Calculated properties

| Formula | Symmetry | Functional | Remark | Result |
|---|---|---|---|---|
| TlAlO₂ | P6₃/mmc, #194 | vdW-DF2 | - | volume of the unit cell (Z = 2) 114.8 Å³ |
| Si₃C₂Sn | I4̄m2, #119 | PET-OMat-S (machine-learned potential) | - | conventional cell volume 184.9 Å³; number of formula units Z 2; volume per atom 15.41 Å³ |
| PbGe2C | P-6m2 | PET-MAD-S 1.6 (machine-learned potential) | - | unit cell volume 167.1 Å³; number of formula units Z 2 |
| TaNbCTe₂ | C2/m, #12 | r2SCAN+D3(BJ) | - | volume of the unit cell 399.3 Å³; number of atoms in the cell 20 |
| Mo2IrPt5 | Amm2 | r²SCAN | - | conventional cell volume (Z = 2) 242.5 Å³ |
| ordered Sb₂Se₁.₅Te₁.₅ | P1̄, #2 | PBE+D3(BJ) | doubtful: it relaxed to a cell whose proportions differ from the given one's by over 8% | unit cell volume (10 atoms) 289.3 Å³ |
| NaCl-type sodium bromide | - | LDA | - | unit cell volume (8 atoms) 194.1 Å³ |
| Ba₂HfSTe₂Se | Immm, #71 | GGA-PBEsol | - | cell volume 440.5 Å³; number of atoms in the cell 14 |
| Sc₃S₄ | Cmmm, #65 | r²SCAN | - | unit cell volume 280.1 Å³; number of formula units Z 2; volume per atom 20.01 Å³ |
| Li2PbGeSe2S2 | Fmm2 | PET-OMAD-S (machine-learned potential) | - | unit cell volume 689.5 Å³; number of formula units Z 4 |
| Y₃ZnGa₂ | P3̄m1, #164 | r²SCAN | - | conventional cell volume (12 atoms) 271.4 Å³ |
| ordered Ta₀.₄Nb₀.₆N | C2/m, #12 | PET-OMat-S (machine-learned potential) | - | unit cell volume (20 atoms) 219.8 Å³ |
| LiAgB2S5 | C2221 | r²SCAN | - | cell volume V (36 atoms) 739.1 Å³; volume per atom 20.53 Å³ |
| Zn₂SbI | P3m1, #156 | PBE+D3(BJ) | - | unit cell volume (4 atoms) 123.5 Å³; volume per atom 30.88 Å³ |
| Cd₄I₅Br₃ | Pm, #6 | PET-OMAD-S+D3(BJ) (machine-learned potential) | - | conventional cell volume 364.6 Å³; number of formula units Z 1 |
| Fr4ZnBi2 | C2221 | r2SCAN+rVV10 | - | cell volume (28 atoms) 1423 Å³ |
| SrCuCl4 | I4/mcm | r²SCAN | not the ground state | volume of the conventional unit cell (Z = 4) 599.5 Å³; volume per atom 24.98 Å³ |
| Ca₆SnS₈ | Fm3̄m, #225 | PET-MAD-S 1.6 (machine-learned potential) | - | unit cell volume (Z = 4) 1460 Å³; volume per atom 24.33 Å³ |
| Pb₃HgTe₄ | P4/mmm, #123 | LDA | - | volume of the unit cell 249.4 Å³; number of formula units Z 1 |
| KCoFeS₂ | C222, #21 | r²SCAN | - | unit cell volume (Z = 4) 375.2 Å³ |
| Ga3Te2S | C2/m | optB86b-vdW | - | cell volume V 673.4 Å³; number of atoms in the cell 24 |
| TaVC | P3m1 | MACE-MPA-0 (machine-learned potential) | - | unit cell volume 37.77 Å³; number of atoms in the cell 3 |
| Ru₁₁Pt | Pmm2, #25 | r²SCAN | - | unit cell volume 163.6 Å³; number of formula units Z 1 |
| PtCu₃ | Pm3̄m, #221 | BEEF-vdW | - | unit-cell volume 53.20 Å³; number of formula units Z 1 |